Simulation summary

compound	space group	method	remark	net moment [μB/formula unit]
Rb2CoMnSe4	C2	r²SCAN	-	0.00
Fe2AlGe	P4/mmm, no. 123	r²SCAN	-	0.00
In4Al3Si3O12Br	P-43n, no. 218	r²SCAN+rVV10	-	0.00
Na2FeO2F	P-3m1, no. 164	PBE+U	-	0.00
Co3GeN	Cmcm, no. 63	r²SCAN	-	0.00
Ba2SnF8	C2/m, no. 12	r²SCAN	-	0.00
NaCr8O13	R-3, no. 148	r²SCAN	another spin order may be lower	22.99
FeCo3Ni2	Amm2, no. 38	GGA-PBEsol	another spin order may be lower	8.40
KCaYSe3	P2_1/m, no. 11	r²SCAN+rVV10	-	0.00
LaY7O12	C2/c, no. 15	HSE	-	0.00
K2NiF4	I4/mmm	r²SCAN	other calculations of this phase find no net moment	2.00
Co2Ag2CuIr	C2/m, no. 12	r²SCAN	another spin order may be lower	4.86
PrRu2SiC	Cmcm, no. 63	r²SCAN	4f moments left out	0.00
SmBi2O4Cl	P4/mmm, no. 123	HSE	other calculations of this phase find no net moment	5.00
BaZnS2	Pnma, no. 62	GGA-PBEsol	-	0.00
ZnMnTe2	Pmmm, no. 47	DFT-LDA	-	0.00